Al<sub>4</sub>NiPtAgCo (Pmmm) by PBEsol+DMFT => electronic heat capacity coefficient γ 12.104 mJ/(mol K²)